First-principles data

Calculations on tetragonal Al5Co4Nb in No. 123 with MACE-MPA-0 (machine-learned potential) yield a volume of the unit cell (10 atoms) of 125.6 Å³.

With DFT (r2SCAN), we obtain for HfMn2Ag3 in P4/mmm a volume of the unit cell of 104.8 Å³, a number of formula units Z of 1 and a volume per atom of 17.46 Å³.

Calculations on GaAl2As3 in P3m1 with PBEsol+D3 yield a volume of the unit cell of 136.7 Å³, a number of formula units Z of 1 and a volume per atom of 22.78 Å³.

Calculations on cubic AuCuTe in No. 216 with r2SCAN+rVV10 yield a volume of the unit cell of 239.9 Å³, a number of formula units Z of 4 and a volume per atom of 19.99 Å³.

With DFT (r2SCAN), we obtain for SrY3Ru in Pmma a volume of the unit cell of 327.3 Å³ and a number of atoms in the cell of 10.

Calculations on rhombohedral AlScSe3 in No. 160 with hybrid DFT (HSE06) yield a volume of the unit cell (hexagonal axes) of 381.9 Å³ and a number of atoms in the cell of 15.

Calculations on trigonal Ta4Sr5O15 in No. 164 with r2SCAN+rVV10 yield a volume of the unit cell (Z = 1) of 316.6 Å³ and a volume per atom of 13.19 Å³.

With r2SCAN+U, we obtain for Fe5O5F3 in P1 a volume of the unit cell (Z = 1) of 154.2 Å³ and a volume per atom of 11.86 Å³.

Calculations on β-K2SO4-type Ba2SiO4 with BEEF-vdW yield a volume of the unit cell (Z = 4) of 464.5 Å³.

With MACE-MPA-0 (machine-learned potential), we obtain for tetragonal FeNb3 in No. 123 a volume of the unit cell of 66.23 Å³ and a number of atoms in the cell of 4.

Calculations on trigonal IrTe2 in No. 164 with DFT-PBE yield a volume of the unit cell (3 atoms) of 75.40 Å³.

With DFT-PBEsol, we obtain for tetragonal AgZr4Hf in No. 123 a volume of the unit cell (Z = 1) of 126.8 Å³ and a volume per atom of 21.13 Å³.

Calculations on orthorhombic Mn3O5B in No. 55 with r2SCAN+U yield a volume of the unit cell (36 atoms) of 371.5 Å³.

With DFT-PBEsol, we obtain for monoclinic SnGe3C4 in No. 8 (remark: doubtful: it relaxed to a cell whose proportions differ from the given one's by over 8%) a volume of the unit cell of 283.7 Å³, a number of formula units Z of 2 and a volume per atom of 17.73 Å³.

Calculations on rhombohedral Ba2N in No. 166 with DFT (LDA) yield a volume of the unit cell (hexagonal axes, Z = 3) of 277.4 Å³.

Calculations on tetragonal PtTa7 in No. 139 with hybrid DFT (HSE06) yield a volume of the unit cell (Z = 2) of 280.1 Å³.

Calculations on orthorhombic Nb2SrSe4 in No. 19 with r2SCAN+rVV10 yield a volume of the unit cell (28 atoms) of 665.3 Å³.

With DFT (r2SCAN), we obtain for tetragonal Ni4Co3 in No. 139 a volume of the unit cell of 147.8 Å³ and a number of formula units Z of 2.

Calculations on Ti3C2Ge in P63/mmc with DFT-PBEsol yield a volume of the unit cell (12 atoms) of 144.1 Å³.

With MACE-MPA-0 (machine-learned potential), we obtain for tetragonal ordered Hf0.5Zr0.5GeO4 in No. 89 a volume of the unit cell (12 atoms) of 126.9 Å³.

Calculations on hexagonal WSeO6 in No. 191 with PET-OMat-S (machine-learned potential) yield a volume of the unit cell (24 atoms) of 344.4 Å³ and a volume per atom of 14.35 Å³.

Calculations on tetragonal Zn5Ga2Ag in No. 139 with DFT-PBEsol yield a volume of the unit cell of 242.8 Å³ and a number of formula units Z of 2.

Calculations on C12H12AgN5O5S in P-1 with r2SCAN+rVV10 yield a volume of the unit cell (Z = 2) of 713.5 Å³.

With DFT (r2SCAN), we obtain for MoPtNi2 in I4/mmm a volume of the unit cell (Z = 2) of 102.9 Å³.